Formula & Symmetry & Theory & Result \\
\hline
CrMn$_2$GaN & P4/mmm & PET-OMat-S (machine-learned potential) & unit cell volume 109.9 Å³; number of formula units Z 2 \\
gallium mononitride (GaN) & P6$_3$/mmc & rev-vdW-DF2 & unit cell volume 63.27 Å³; number of formula units Z 2; volume per atom 15.82 Å³ \\
NaOsO$_3$ & Pnma & RPBE & unit cell volume (20 atoms) 228.6 Å³; volume per atom 11.43 Å³ \\
La$_2$Ni$_2$FeRuAl$_4$ & P$\bar{4}$m2 & SevenNet-l3i5 (machine-learned potential) & unit cell volume (10 atoms) 178.0 Å³ \\
TaMn$_2$B & Cmcm & r2SCAN & unit cell volume 173.8 Å³; number of atoms in the cell 16; volume per atom 10.86 Å³ \\
CaCu5-type SrPt$_5$ & - & r2SCAN & unit cell volume 112.1 Å³; number of formula units Z 1 \\
K$_4$ScTaCl$_{12}$ & R$\bar{3}$m & PBEsol & unit cell volume (hexagonal axes, 54 atoms) 1492 Å³; volume per atom 27.63 Å³ \\
ScHf$_3$Zr & Cm & PET-OMAD-S (machine-learned potential) & unit cell volume 218.2 Å³; number of formula units Z 2 \\
Sc$_3$AlGaN$_5$ & Imm2 & r2SCAN & unit cell volume (20 atoms) 207.9 Å³ \\
Ca$_2$Bi$_2$Te$_5$ & P$\bar{3}$m1 & r2SCAN+rVV10 & unit cell volume 304.7 Å³; number of formula units Z 1 \\
europium(II) metaborate (EuB$_2$O$_4$) & C2/c & r2SCAN & unit cell volume (Z = 8) 638.4 Å³ \\
Hf$_2$MoGa & P4/mmm & r2SCAN & unit cell volume 72.32 Å³; number of formula units Z 1 \\
MgIn$_2$ZrN$_4$ & Pmm2 & PET-OMAD-S (machine-learned potential) & unit cell volume 112.3 Å³; number of atoms in the cell 8 \\
NaGaSe2 & I-42d & PBEsol & unit cell volume (Z = 4) 420.1 Å³ \\
V3Al & P4/mmm & MACE-MPA-0 (machine-learned potential) & unit cell volume 55.10 Å³; number of formula units Z 1; volume per atom 13.77 Å³ \\
BaAuAlH6 & F-43m & PET-MAD-S 1.6 (machine-learned potential) & unit cell volume 461.8 Å³; number of formula units Z 4 \\
BaCoBi$_2$ & Cmcm & PET-OMat-S (machine-learned potential) & unit cell volume 470.6 Å³; number of atoms in the cell 16 \\
KNaTe & P4/nmm & PET-OMAD-S (machine-learned potential) & unit cell volume (Z = 2) 204.9 Å³ \\
Cs2CdGeS4 & Fddd & r2SCAN+rVV10 & unit cell volume 2037 Å³; number of atoms in the cell 64 \\
Cd$_2$HgZnS$_4$ & Pmm2 & OFR2 & unit cell volume 188.6 Å³; number of atoms in the cell 8 \\
indium monophosphide (InP) & P6$_3$/mmc & PBE & unit cell volume (Z = 2) 86.45 Å³; volume per atom 21.61 Å³ \\
Mn4(OH)9F7·H2O & P1 & r2SCAN+rVV10 & unit cell volume 299.8 Å³; number of formula units Z 1 \\
Li$_3$Mg$_2$TaO$_6$ & C2/m & r2SCAN & unit cell volume 225.4 Å³; number of formula units Z 2 \\
Sc$_4$FeAl$_3$ & P4/mmm & r2SCAN & unit cell volume 148.4 Å³; number of formula units Z 1 \\